First-principles data

When Nb2W (P-3m1) is calculated with PBEsol+DMFT, the Sommerfeld coefficient γ is 7.569 mJ/(mol K²). We ran r2SCAN meta-GGA on Hf<sub>4</sub>Zr<sub>5</sub> (I4/mmm) and found that its E<sub>hull</sub> is 103 meV per atom, its atomization energy per atom is 5.91 eV per atom, its density of states at the Fermi energy is 1.37 per eV per atom, its bare Sommerfeld coefficient is 28.98 mJ/(mol K²), its mass density is 9.40 g/cm^3 and its formation energy per atom including spin-orbit coupling is 0.073 eV per atom. When Mn₂NiPtN (#123) is calculated with r2SCAN meta-GGA, the E<sub>hull</sub> is 0.0 meV per atom, the atomization energy per atom is 4.86 eV per atom, the density of states at the Fermi energy is 0.29 per eV per atom, the bare Sommerfeld coefficient is 3.45 mJ/(mol K²), the mass density is 10.6 g/cm^3 and the formation energy per atom including spin-orbit coupling is -0.534 eV per atom. When Ti<sub>6</sub>Ge<sub>5</sub> (Ibam) is calculated with r2SCAN meta-GGA, the E<sub>hull</sub> is 15 meV per atom, the atomization energy per atom is 5.03 eV per atom, the density of states at the Fermi energy is 0.85 per eV per atom, the bare Sommerfeld coefficient is 22.1 mJ/(mol K²) and the mass density is 6.19 g/cm^3. When FeTe (Cmme) is calculated with r²SCAN+rVV10, the S<sub>vib</sub>(50 K) is 11.6 J/(mol K), the S<sub>vib</sub>(100 K) is 29.8 J/(mol K), the S<sub>vib</sub>(200 K) is 57.8 J/(mol K), the S<sub>vib</sub>(298 K) is 76.2 J/(mol K), the S<sub>vib</sub>(600 K) is 110.2 J/(mol K) and the S<sub>vib</sub>(1000 K) is 135.6 J/(mol K). We ran r2SCAN meta-GGA on SrCaO<sub>2</sub> (P4/mmm) and found that its isochoric heat capacity C<sub>V</sub> at T = 50 K is 14.0 J/(mol K), its isochoric heat capacity C<sub>V</sub> at T = 100 K is 44.4 J/(mol K), its isochoric heat capacity C<sub>V</sub> at T = 200 K is 76.0 J/(mol K), its isochoric heat capacity C<sub>V</sub> at T = 298 K is 87.6 J/(mol K), its isochoric heat capacity C<sub>V</sub> at T = 600 K is 96.4 J/(mol K) and its isochoric heat capacity C<sub>V</sub> at T = 1000 K is 98.4 J/(mol K). We ran PBEsol+DMFT on Rh<sub>2</sub>Pt (P-3m1) and found that its Sommerfeld coefficient γ is 12.951 mJ/(mol K²). We ran r2SCAN meta-GGA on La2CrO2Se2 (P-1) and found that its S<sub>vib</sub>(50 K) is 26.6 J/(mol K), its S<sub>vib</sub>(100 K) is 79.1 J/(mol K), its S<sub>vib</sub>(200 K) is 163.8 J/(mol K), its S<sub>vib</sub>(298 K) is 223.3 J/(mol K), its S<sub>vib</sub>(600 K) is 338.1 J/(mol K) and its S<sub>vib</sub>(1000 K) is 425.6 J/(mol K). When Fr<sub>2</sub>EuF<sub>4</sub> (I4/mmm) is calculated with r2SCAN meta-GGA, the E<sub>hull</sub> is 2 meV per atom, the density of states at the Fermi energy is 0.40 per eV per atom, the bare Sommerfeld coefficient is 6.51 mJ/(mol K²), the mass density is 6.41 g/cm^3 and the formation energy per atom including spin-orbit coupling is -3.329 eV per atom. We ran r2SCAN meta-GGA on Ta6CN (P-31c) and found that its E<sub>hull</sub> is 108 meV per atom, its atomization energy per atom is 8.07 eV per atom, its density of states at the Fermi energy is 0.79 per eV per atom, its bare Sommerfeld coefficient is 14.88 mJ/(mol K²), its mass density is 15.47 g/cm^3 and its formation energy per atom including spin-orbit coupling is -0.564 eV per atom. We ran PBEsol+DMFT on Co3Pt2PdNi2 (Pmmm) (+2.4% uniaxial strain along [001]) and found that its Sommerfeld coefficient γ is 217.68 mJ/(mol K²). We ran r2SCAN meta-GGA on KZn₄SbO₇ (#186) and found that its S<sub>vib</sub>(50 K) is 22 J/(mol K), its S<sub>vib</sub>(100 K) is 83 J/(mol K), its S<sub>vib</sub>(200 K) is 200 J/(mol K), its S<sub>vib</sub>(298 K) is 294 J/(mol K), its S<sub>vib</sub>(600 K) is 491 J/(mol K) and its S<sub>vib</sub>(1000 K) is 650 J/(mol K). We ran PBEsol+DMFT on the (100) facet of YRh<sub>2</sub>Sn (I4/mmm) (4.5 Å film) and found that its Sommerfeld coefficient γ is 3.956 mJ/(mol K²). We ran r²SCAN, harmonic on VAlB (Cmcm) and found that its r2SCAN phonon entropy S<sub>ph</sub>(298 K) is 45.3 J/(mol K), its r2SCAN frequency of the highest-lying Γ phonon before the LO-TO correction is 850 cm⁻¹, its largest-magnitude imaginary frequency in the r2SCAN phonon spectrum (shown as negative, 0 if none) is 0 cm⁻¹, its softest optical mode frequency at the Γ point (r2SCAN, negative for an unstable mode) is 242 cm⁻¹, its average phonon frequency (r2SCAN) is 401 cm⁻¹ and its E<sub>ZPE</sub> (r2SCAN) is 74.6 meV per atom. We ran PBEsol+DMFT on molybdenum hemicarbide (Mo<sub>2</sub>C) (P-3m1) and found that its Sommerfeld coefficient γ is 3.672 mJ/(mol K²). In experiments on MoC0.5 (α-Mo2C, orthorhombic, Pbcn), the Sommerfeld coefficient is 3.41 mJ/(mol K²) (carbon ordered, low-temperature heat capacity). We ran r2SCAN meta-GGA on YAl3N4 (Cm) and found that its S<sub>vib</sub>(50 K) is 4.0 J/(mol K), its S<sub>vib</sub>(100 K) is 19.2 J/(mol K), its S<sub>vib</sub>(200 K) is 63.2 J/(mol K), its S<sub>vib</sub>(298 K) is 109.6 J/(mol K), its S<sub>vib</sub>(600 K) is 220.8 J/(mol K) and its S<sub>vib</sub>(1000 K) is 316.0 J/(mol K).